Calculations on N in place of Si at the interface of TiSi(001) on Si(111) (1.95×10¹⁴ per cm²) with r2SCAN (remark: another sort of site lies lower; a lone dopant may differ; an idealized interface; this method failed its lab check) yield a shift of the electron barrier (doped less clean) of -0.13 eV.
Calculations on As_Si at the Ti3SiC2(0001)/4H-SiC(0001) interface (2D concentration of 3.05×10¹⁴ atoms per cm²) with r2SCAN (remark: carriers limit the shift; a lone dopant may differ; an idealized interface; this method failed its lab check on Si and Ge) yield a shift of the electron barrier (doped less clean) of -0.49 eV.